DFT results

r2SCAN meta-GGA gives Fe₃Ni (I4/mmm) an energy above the convex hull of 61 meV/atom, a cohesive energy of the solid of 4.67 eV/atom, a DOS(E_F) of 0.51 per eV per atom, a γ_band of 4.80 mJ/(mol K²) and a ρ of 8.04 g/cm^3.
r2SCAN meta-GGA predicts that V2CoGa (Immm) has an energy above the convex hull of 67 meV/atom, a cohesive energy of the solid of 4.46 eV/atom, a DOS(E_F) of 0.54 per eV per atom, a γ_band of 5.04 mJ/(mol K²) and a ρ of 7.50 g/cm^3.
r2SCAN meta-GGA gives LaCu₂As₂O₄Se₂ (C2/m) an energy above the convex hull of 87 meV/atom, a cohesive energy of the solid of 4.50 eV/atom, a DOS(E_F) of 0.24 per eV per atom, a γ_band of 6.2 mJ/(mol K²) and a ρ of 5.38 g/cm^3.
r2SCAN meta-GGA gives Cu₅Au₃Zn₃ (Cm) an energy above the convex hull of 67 meV/atom, a cohesive energy of the solid of 3.17 eV/atom, a DOS(E_F) of 0.27 per eV per atom, a γ_band of 6.9 mJ/(mol K²), a ρ of 11.74 g/cm^3 and a formation energy with SOC of -0.075 eV/atom.
r2SCAN meta-GGA gives SrY2Zn6 (P6/mmm) an energy above the convex hull of 65 meV/atom, a cohesive energy of the solid of 2.43 eV/atom, a DOS(E_F) of 0.81 per eV per atom, a γ_band of 17.19 mJ/(mol K²) and a ρ of 5.72 g/cm^3.
r2SCAN+rVV10 gives SrPtBi (I4₁md) an energy above the convex hull of 46 meV/atom, a cohesive energy of the solid of 4.36 eV/atom, a DOS(E_F) of 0.35 per eV per atom, a γ_band of 2.46 mJ/(mol K²), a ρ of 9.68 g/cm^3 and a formation energy with SOC of -0.764 eV/atom.
r2SCAN meta-GGA predicts that Ca₆Pd₃Pt (P2₁/m) has an energy above the convex hull of 77 meV/atom, a cohesive energy of the solid of 3.66 eV/atom, a DOS(E_F) of 0.39 per eV per atom, a γ_band of 9.3 mJ/(mol K²), a ρ of 4.71 g/cm^3 and a formation energy with SOC of -0.602 eV/atom.
r2SCAN meta-GGA gives Y2ScPd5Al2 (P4/mbm) an energy above the convex hull of 87 meV/atom, a cohesive energy of the solid of 4.86 eV/atom, a DOS(E_F) of 0.61 per eV per atom, a γ_band of 14.4 mJ/(mol K²) and a ρ of 7.36 g/cm^3.
r2SCAN meta-GGA predicts that Os₂Al₃ (I4/mmm) has an energy above the convex hull of 12 meV/atom, a cohesive energy of the solid of 5.96 eV/atom, a DOS(E_F) of 0.29 per eV per atom, a γ_band of 3.45 mJ/(mol K²), a ρ of 11.21 g/cm^3 and a formation energy with SOC of -0.536 eV/atom.
r2SCAN meta-GGA predicts that Co₃Rh₂ (Immm) has an energy above the convex hull of 44 meV/atom, a cohesive energy of the solid of 4.99 eV/atom, a DOS(E_F) of 0.72 per eV per atom, a γ_band of 8.45 mJ/(mol K²) and a ρ of 10.26 g/cm^3.
r2SCAN meta-GGA gives WNi14Ge (P4/mmm) an energy above the convex hull of 51 meV/atom, a cohesive energy of the solid of 4.84 eV/atom, a DOS(E_F) of 1.13 per eV per atom, a γ_band of 42.6 mJ/(mol K²), a ρ of 10.22 g/cm^3 and a formation energy with SOC of -0.028 eV/atom.
r2SCAN meta-GGA predicts that La₂CuZn (Fm3̄m) has an energy above the convex hull of 43 meV/atom, a cohesive energy of the solid of 3.51 eV/atom, a DOS(E_F) of 1.01 per eV per atom, a γ_band of 9.56 mJ/(mol K²) and a ρ of 6.63 g/cm^3.
r2SCAN meta-GGA predicts that MgHf₂P₃ (P3̄m1) has an energy above the convex hull of 4 meV/atom, a cohesive energy of the solid of 5.29 eV/atom, a DOS(E_F) of 0.20 per eV per atom, a γ_band of 2.88 mJ/(mol K²), a ρ of 7.15 g/cm^3 and a formation energy with SOC of -1.191 eV/atom.
r2SCAN meta-GGA predicts that V₄Ni₅Rh₄ (I4/m) has an energy above the convex hull of 72 meV/atom, a cohesive energy of the solid of 5.15 eV/atom, a DOS(E_F) of 0.99 per eV per atom, a γ_band of 30.3 mJ/(mol K²) and a ρ of 9.40 g/cm^3.
r2SCAN meta-GGA gives Sr₂Pd₆InP (Pmmn) an energy above the convex hull of 69 meV/atom, a cohesive energy of the solid of 4.09 eV/atom, a DOS(E_F) of 0.37 per eV per atom, a γ_band of 8.8 mJ/(mol K²) and a ρ of 7.64 g/cm^3.
r2SCAN meta-GGA gives Ba3Pd4As4 (Pmmm) an energy above the convex hull of 0.0 meV/atom, a cohesive energy of the solid of 4.07 eV/atom, a DOS(E_F) of 0.32 per eV per atom, a γ_band of 8.1 mJ/(mol K²) and a ρ of 7.28 g/cm^3.
r2SCAN meta-GGA gives Cu₂Al₅ (C2/c) an energy above the convex hull of 118 meV/atom, a cohesive energy of the solid of 3.74 eV/atom, a DOS(E_F) of 0.24 per eV per atom, a γ_band of 3.92 mJ/(mol K²) and a ρ of 4.09 g/cm^3.
r2SCAN meta-GGA predicts that Ta₂Nb₃Mo₂ (R3̄m) has an energy above the convex hull of 11 meV/atom, a cohesive energy of the solid of 6.74 eV/atom, a DOS(E_F) of 0.94 per eV per atom, a γ_band of 15.47 mJ/(mol K²), a ρ of 11.46 g/cm^3 and a formation energy with SOC of -0.107 eV/atom.
r2SCAN meta-GGA predicts that double perovskite Sr₂NiReO₆ has an energy above the convex hull of 8 meV/atom, a cohesive energy of the solid of 5.61 eV/atom, a DOS(E_F) of 0.22 per eV per atom, a γ_band of 5.2 mJ/(mol K²), a ρ of 7.08 g/cm^3 and a formation energy with SOC of -2.327 eV/atom.
r2SCAN meta-GGA predicts that Ca₃Au₃Ge (C2/m) has an energy above the convex hull of 59 meV/atom, a cohesive energy of the solid of 3.68 eV/atom, a DOS(E_F) of 0.42 per eV per atom, a γ_band of 7.00 mJ/(mol K²), a ρ of 7.79 g/cm^3 and a formation energy with SOC of -0.776 eV/atom.
r2SCAN meta-GGA predicts that Ti₂Pt₃Cu₃ (R32) has an energy above the convex hull of 67 meV/atom, a cohesive energy of the solid of 5.36 eV/atom, a DOS(E_F) of 0.37 per eV per atom, a γ_band of 7.04 mJ/(mol K²), a ρ of 12.66 g/cm^3 and a formation energy with SOC of -0.588 eV/atom.
r2SCAN meta-GGA gives Sr3Mg5Zn6 (Immm) an energy above the convex hull of 25 meV/atom, a cohesive energy of the solid of 1.79 eV/atom, a DOS(E_F) of 0.43 per eV per atom, a γ_band of 14.1 mJ/(mol K²) and a ρ of 3.88 g/cm^3.
r2SCAN meta-GGA gives HfTiAs₂ (P6̄m2) an energy above the convex hull of 3 meV/atom, a cohesive energy of the solid of 5.30 eV/atom, a DOS(E_F) of 0.39 per eV per atom, a γ_band of 3.72 mJ/(mol K²), a ρ of 8.43 g/cm^3 and a formation energy with SOC of -1.103 eV/atom.
r2SCAN meta-GGA gives Ti₂NiIr₂CuAl₂ (P4̄m2) an energy above the convex hull of 0.0 meV/atom, a cohesive energy of the solid of 5.72 eV/atom, a DOS(E_F) of 0.40 per eV per atom, a γ_band of 7.60 mJ/(mol K²), a ρ of 9.92 g/cm^3 and a formation energy with SOC of -0.790 eV/atom.